crystal  space group  functional  result
TlInS2-II  R-3m  GGA-PBEsol  cell volume V (hexagonal axes) 281.2 Å³; number of atoms in the cell 12
SrSnO2  P4mm, #99  optB88-vdW  unit cell volume 71.86 Å³; number of formula units Z 1
Ba3Ni  Cmmm, #65  GGA-PBEsol  unit cell volume 362.2 Å³; number of formula units Z 2
SrY2Se4  Pnma, #62  r2SCAN+rVV10  unit cell volume (Z = 4) 770.3 Å³